Calculations on SrPt3Ga2 in P6/mmm with r2SCAN yield a calculated density of 12.24 g/cm3, a mean nearest-neighbour distance of 2.686 Å, a lattice parameter a of 5.664 Å, a lattice parameter c of 3.964 Å and an average of the 6 shortest interatomic distances from the Ga site of 2.570 Å.

Calculations on hexagonal P2 Sr1 Th1 in P6$_3$/mmc, No. 194 with r2SCAN yield a calculated density of 5.71 g/cm3, a signed distance to the hull of all other phases (positive above) of 27 meV atom⁻¹ and a cohesion energy of 5.23 eV/atom.

Calculations on monoclinic Li2 Mg1 S1 Se3 Sn1 in Cm, No. 8 with r2SCAN yield a calculated density of 3.587 g/cm3, a mean nearest-neighbour distance of 2.472 Å, a lattice parameter a of 8.136 Å, a b lattice parameter of 8.204 Å, a lattice parameter c of 7.159 Å and a conventional unit-cell parameter β of 124.4 deg.

Calculations on orthorhombic Mg2 Si3 Yb3 in Cmcm, No. 63 with r2SCAN yield a calculated density of 6.15 g/cm3, a cohesion energy of 3.46 eV/atom and a total DOS at the Fermi energy of 1.057 per eV per atom.

Calculations on monoclinic Ni2 Te3 Zr1 in P2$_1$/m, No. 11 with r2SCAN+rVV10 yield a calculated density of 6.83 g/cm3, a signed distance to the hull of all other phases (positive above) of 22 meV atom⁻¹, a cohesion energy of 4.47 eV/atom and a total DOS at the Fermi energy of 0.69 per eV per atom.

With r2SCAN, we obtain for TaRuRhIn in F-43m a calculated density of 12.9 g/cm3.

Experiment gives ZrC (Fm-3m) a density of 6.7 g/cm³ (ceramic, bulk density) and a cohesive energy of 7.929 eV per atom (B1). Calculations on rock-salt ZrC in Fm-3m, No. 225 with r2SCAN+rVV10 yield a calculated density of 6.59 g/cm3, a signed distance to the hull of all other phases (positive above) of -70 meV atom⁻¹, a cohesion energy of 7.88 eV/atom and a total DOS at the Fermi energy of 0.13 per eV per atom.

With r2SCAN, we obtain for orthorhombic N1 Ti1 Y1 in Pmmn, No. 59 a calculated density of 4.88 g/cm3, a signed distance to the hull of all other phases (positive above) of 69 meV atom⁻¹, a cohesion energy of 5.84 eV/atom and a total DOS at the Fermi energy of 0.51 per eV per atom.

Calculations on orthorhombic O6 Ti1 W2 in Pmn2$_1$, No. 31 with r2SCAN+U yield a calculated density of 8.39 g/cm3 and a signed distance to the hull of all other phases (positive above) of 16 meV atom⁻¹.

With r2SCAN, we obtain for tetragonal Ag1 Ba2 Pt4 Sb3 in P-4m2, No. 115 a calculated density of 10.7 g/cm3.

Calculations on tetragonal Lu2 O6 U1 in P4$_2$/mnm, No. 136 with r2SCAN yield a calculated density of 8.93 g/cm3, a signed distance to the hull of all other phases (positive above) of 43 meV atom⁻¹ and a cohesion energy of 7.11 eV/atom.

With r2SCAN, we obtain for tetragonal Co2 Cu3 N3 Sr2 in P4$_2$/mmc, No. 131 a calculated density of 5.86 g/cm3, a signed distance to the hull of all other phases (positive above) of 154 meV atom⁻¹, a cohesion energy of 4.13 eV/atom and a total DOS at the Fermi energy of 0.26 per eV per atom.